Computed values

Crystal & Symmetry & Case & Method & Distance from B to its farthest first-shell neighbor [Å] & out-of-plane strain ε$_{⊥}$ for the (001) orientation [%] \\
\hline
FeB$_{4}$ (iron tetraboride) & Pnnm & -3% biaxial strain in the (001) plane & r²SCAN & 2.098 & 1.836 \\